According to DFT-PBEsol, Pr2Fe2O3Se2 [I4/mmm] (remark: doubtful) has a DOS within ~0.2 eV of EF of 2.173 states/eV per atom.
According to HSEsol, Sc2GaSb [Cmcm] (-3.6% uniaxial strain along [001]) has a DOS within ~0.2 eV of EF of 0.377 states/eV per atom, an energy relative to the unstrained structure of 10.82 meV atom⁻¹ and a uniaxial tensile stress (negative in compression) of -3.597 GPa.
At the DFT-PBEsol level, Nb4GaC2 [R-3m] (-1% uniaxial strain along [11-20]) shows a DOS within ~0.2 eV of EF of 0.420 states/eV per atom, an energy relative to the unstrained structure of 1.315 meV atom⁻¹ and a uniaxial tensile stress (negative in compression) of -2.924 GPa.
According to r2SCAN-L, Hf5Pt3 [P-4m2] has a DOS within ~0.2 eV of EF of 0.727 states/eV per atom.
According to DFT-PBEsol, RuCu3Ni2 [P3m1] has a DOS within ~0.2 eV of EF of 1.217 states/eV per atom, a degree of spin polarisation around EF of -42.83 %, an isotropic shear modulus μ (Hill approximation) of 68.11 GPa, a modulus of elasticity (Hill average) of 184.3 GPa, a c11 of 316.2 GPa and a c12 of 201.0 GPa.
According to vdW-DF-cx, ZrNi6Al [P4/mmm] (-1.5% biaxial strain in the (110) plane) has a DOS within ~0.2 eV of EF of 0.709 states/eV per atom.
According to DFT-HSE06, Au2In [I4/mmm] has a DOS within ~0.2 eV of EF of 0.297 states/eV per atom and a Fermi-surface average of vF of 12.52 10⁵ m/s.
At the MS-B86bl level, LaRuGe2 [P21/m] shows a DOS within ~0.2 eV of EF of 0.379 states/eV per atom.
At the DFT-r2SCAN level, NiAgPd2In2 [P3m1] (+1% biaxial strain in the (11-20) plane) shows a DOS within ~0.2 eV of EF of 0.426 states/eV per atom, an energy relative to the unstrained structure of 2.066 meV atom⁻¹ and an average in-plane normal stress (+ tensile, − compressive) of 1.946 GPa.
According to DFT-PBEsol, La2InO2 [I4/mmm] (remark: doubtful: the average over energy may be far from the value at the Fermi level itself, and can even change the other way) has a DOS within ~0.2 eV of EF of 0.977 states/eV per atom.
According to HSEsol+SOC, Ta2Al [P63/mmc] has a DOS within ~0.2 eV of EF of 0.460 states/eV per atom.
At the DFT-HSE06 level, AgCuIn2 [P-6m2] (on the lattice of PdCuIn2) shows a DOS within ~0.2 eV of EF of 0.239 states/eV per atom and a Fermi-surface average of vF of 12.19 10⁵ m/s.
At the DFT-PBEsol level, Nb4Co3Ir [I4/mmm] (-1.5% uniaxial strain along [110]) shows a DOS within ~0.2 eV of EF of 0.947 states/eV per atom, an energy relative to the unstrained structure of 0.808 meV atom⁻¹ and a uniaxial tensile stress (negative in compression) of -1.205 GPa.
At the DFT-r2SCAN level, a (010) slab of Hf3Ti2In [Cmmm] (6.6 Å film) shows a DOS within ~0.2 eV of EF of 1.977 states/eV per atom.
At the rev-vdW-DF2 level, Ti2WAl2 [P4/mbm] shows a DOS within ~0.2 eV of EF of 0.743 states/eV per atom.
According to DFT-r2SCAN, HgSnBi2 [I-42d] has a DOS within ~0.2 eV of EF of 0.133 states/eV per atom.